First-principles data

[r2SCAN+rVV10] RbZnScTe3 in Cmcm, No. 63: volume of the unit cell = 762.0 Å³, number of atoms in the cell = 24
[r2SCAN+D4] In2Ga2PAs3 in R3m, No. 160: volume of the unit cell (hexagonal axes, 24 atoms) = 591.8 Å³